DFT results

trigonal Mg₂SrN₂ (P3̄m1, trigonal) by r2SCAN -> hole effective mass (harmonic mean over directions) 0.549 m_e
cubic antiperovskite Ca₃NBi by PBEsol -> hole effective mass (harmonic mean over directions) 0.105 m_e, Voigt–Reuss–Hill shear modulus 50.79 GPa, isotropic Young's modulus in the Voigt–Reuss–Hill (VRH) scheme 118.3 GPa, C11 125.6 GPa, C12 25.57 GPa
beta-Cu2HgI4 (I-42m), -2.4% uniaxial strain along [110] by PBE -> hole effective mass (harmonic mean over directions) 0.410 m_e, strain-induced change in total energy 1.915 meV per atom, uniaxial stress (tension positive) -0.712 GPa
rhombohedral Ba₂NCl (R3̄m, rhombohedral) by PBEsol -> hole effective mass (harmonic mean over directions) 1.563 m_e
orthorhombic Ga₂In₂P₃As (Pmm2, orthorhombic) by LDA -> hole effective mass (harmonic mean over directions) 0.107 m_e
tetragonal B₂AlN₃ (I4̄m2, tetragonal) by PBE (remark: doubtful) -> hole effective mass (harmonic mean over directions) 0.794 m_e
tetragonal AlIn₂As₃ (I4̄m2, tetragonal) by PBE+D3(BJ) (remark: doubtful: the gap is so narrow that the bands may be inverted) -> hole effective mass (harmonic mean over directions) 0.052 m_e
CoAl2O4 (Fd-3m), -3.6% uniaxial strain along [110] by LDA (remark: doubtful) -> hole effective mass (harmonic mean over directions) 3.928 m_e
monoclinic BiK₂CPO₇ (P2₁/m, monoclinic), uniaxial strain ∥ [100]: +3% by PBEsol (remark: doubtful) -> hole effective mass (harmonic mean over directions) 1.450 m_e
GeSi3 (P3m1), -1.5% uniaxial strain along [0001] by GFN1-xTB (tight binding) -> hole effective mass (harmonic mean over directions) 0.317 m_e, strain-induced change in total energy 2.349 meV per atom, uniaxial stress (tension positive) -2.232 GPa
orthorhombic AlIn₃P₄ (Amm2, orthorhombic) by SCAN -> hole effective mass (harmonic mean over directions) 0.235 m_e
rhombohedral Al₄P₃As (R3m, rhombohedral) by r2SCAN -> hole effective mass (harmonic mean over directions) 0.363 m_e